First-principles data

Calculations on TaP₂O₇ in Pa-3, #205 with r2SCAN shifted to the HSE06 gap yield a 589 nm absorption coefficient due to k-conserving transitions of 24 per μm and a limiting efficiency of a 0.5-micrometre-thick solar cell based on the direct absorption spectrum of 22.2 %.
Calculations on WFeSn in F-43m with r2SCAN shifted to the HSE06 gap yield a 589 nm absorption coefficient due to k-conserving transitions of 20 per μm and a limiting efficiency of a 0.5-micrometre-thick solar cell based on the direct absorption spectrum of 11.6 %.
With r2SCAN+U+rVV10 shifted to the HSE06 gap, we obtain for Cs₂HgCoCl₆ in Fm-3m, #225 a 589 nm absorption coefficient due to k-conserving transitions of 0.015 per μm and a limiting efficiency of a 0.5-micrometre-thick solar cell based on the direct absorption spectrum of 3.5 %.
Calculations on Cs₂TlIrI₆ in Fm-3m, #225 with r2SCAN shifted to the HSE06 gap with spin–orbit coupling yield a 589 nm absorption coefficient due to k-conserving transitions of 3.3 per μm and a limiting efficiency of a 0.5-micrometre-thick solar cell based on the direct absorption spectrum of 22.9 %.
With r2SCAN+rVV10 shifted to the HSE06 gap, we obtain for RbK2Bi in Fm-3m a 589 nm absorption coefficient due to k-conserving transitions of 11 per μm and a limiting efficiency of a 0.5-micrometre-thick solar cell based on the direct absorption spectrum of 25.8 %.
With r2SCAN+U+rVV10 shifted to the HSE06 gap, we obtain for Rb2WCl6 in C2/m a 589 nm absorption coefficient due to k-conserving transitions of 0.00 per μm and a limiting efficiency of a 0.5-micrometre-thick solar cell based on the direct absorption spectrum of 9.1 %.